## trigonal TlNiAlF6 (space group P312)
r2SCAN+U shifted to the HSE06 gap results
refractive index at 589 nm (across c): 1.55
refractive index at 589 nm (along c): 1.54

## tetragonal Sr2SmCu2NbO8 (space group I4/mcm)
r2SCAN shifted to the HSE06 gap results
refractive index at 589 nm (across c): 2.49
refractive index at 589 nm (along c): 2.12

## nine-layer rhombohedral barium ruthenium trioxide
r2SCAN shifted to the HSE06 gap results
refractive index at 589 nm (across c): 2.08
refractive index at 589 nm (along c): 3.70

## RbNa2ScBr6 (space group R3)
r2SCAN+rVV10 shifted to the HSE06 gap results
refractive index at 589 nm (across c): 1.78
refractive index at 589 nm (along c): 1.79

## GaTiF6 (space group P-1)
r2SCAN+U shifted to the HSE06 gap results
refractive index at 589 nm (at 49° from b): 1.50
refractive index at 589 nm (at 44° from b): 1.50
refractive index at 589 nm (at 24° from c): 1.51

## orthorhombic K2ZrSi3O9·H2O (space group P2_12_12_1)
r2SCAN shifted to the HSE06 gap results
refractive index at 589 nm (along a): 1.59
refractive index at 589 nm (along b): 1.61
refractive index at 589 nm (along c): 1.60
experimental value: refractive index = 1.596 (umbite, single crystal, at 589 nm, least principal value)

## high-temperature trithallium lead pentabromide
r2SCAN+rVV10 shifted to the HSE06 gap results
refractive index at 589 nm (across c): 2.44
refractive index at 589 nm (along c): 2.47

## RbAl(SeO4)2 (space group P-3)
r2SCAN shifted to the HSE06 gap results
refractive index at 589 nm (across c): 1.67
refractive index at 589 nm (along c): 1.65

## TlBr2 (space group Pnna)
r2SCAN+rVV10 shifted to the HSE06 gap results
refractive index at 589 nm (along a): 2.28
refractive index at 589 nm (along b): 2.30
refractive index at 589 nm (along c): 2.29

## hexagonal NaBaBi (space group P-62m)
r2SCAN+rVV10 shifted to the HSE06 gap results
refractive index at 589 nm (across c): 4.21
refractive index at 589 nm (along c): 3.57

## rhombohedral GdZnPO (space group R-3m)
r2SCAN shifted to the HSE06 gap results
refractive index at 589 nm (across c): 2.99
refractive index at 589 nm (along c): 3.03

## orthorhombic Rb2NaGaBi2 (space group Ibam)
r2SCAN+rVV10 shifted to the HSE06 gap results
refractive index at 589 nm (along a): 3.05
refractive index at 589 nm (along b): 2.97
refractive index at 589 nm (along c): 4.45

## YNbNi2Sn2 (space group Pmn21)
r2SCAN shifted to the HSE06 gap results
refractive index at 589 nm (along a): 5.26
refractive index at 589 nm (along b): 4.93
refractive index at 589 nm (along c): 5.10

## triclinic C17H13BrClNO (space group P-1)
r2SCAN+rVV10 shifted to the HSE06 gap results
refractive index at 589 nm (at 35° from a): 1.76
refractive index at 589 nm (at 22° from c): 1.91
refractive index at 589 nm (at 37° from b): 2.21

## NaInGe2O6 pyroxene
r2SCAN shifted to the HSE06 gap results
refractive index at 589 nm (along b): 1.78
refractive index at 589 nm (at 9° from c): 1.78
refractive index at 589 nm (nearly perpendicular to the bc plane): 1.79

## orthorhombic LiYPaSe4 (space group Imma)
r2SCAN+rVV10 shifted to the HSE06 gap results
refractive index at 589 nm (along a): 2.46
refractive index at 589 nm (along b): 2.49
refractive index at 589 nm (along c): 2.48

## monoclinic RbFeSe2 (space group C2/c)
r2SCAN+rVV10 shifted to the HSE06 gap results
refractive index at 589 nm (along b): 2.55
refractive index at 589 nm (at 35° from a): 2.65
refractive index at 589 nm (at 12° from c): 2.97

## Ra(HF2)2 (space group Fddd)
r2SCAN shifted to the HSE06 gap results
refractive index at 589 nm (along a): 1.42
refractive index at 589 nm (along b): 1.41
refractive index at 589 nm (along c): 1.39

## rhombohedral Na4Sc3TcO8 (space group R-3m)
r2SCAN shifted to the HSE06 gap results
refractive index at 589 nm (across c): 2.65
refractive index at 589 nm (along c): 1.95

## Ca3Ta2O8 (space group C2/c)
r2SCAN shifted to the HSE06 gap results
refractive index at 589 nm (at 15° from c): 1.88
refractive index at 589 nm (along b): 1.94
refractive index at 589 nm (at 38° from a): 1.94

## orthorhombic Sr2PN3 (space group Cmce)
r2SCAN shifted to the HSE06 gap results
refractive index at 589 nm (along a): 2.15
refractive index at 589 nm (along b): 2.23
refractive index at 589 nm (along c): 2.22

## trigonal BaCaCdBr6 (space group P-31c)
r2SCAN+rVV10 shifted to the HSE06 gap results
refractive index at 589 nm (across c): 1.85
refractive index at 589 nm (along c): 1.84

## trigonal rubidium scandium double tungstate (space group P-3m1)
r2SCAN shifted to the HSE06 gap results
refractive index at 589 nm (across c): 1.78
refractive index at 589 nm (along c): 1.82

## HfZr2N4 (space group Cmcm)
r2SCAN shifted to the HSE06 gap results
refractive index at 589 nm (along a): 3.69
refractive index at 589 nm (along b): 3.16
refractive index at 589 nm (along c): 3.16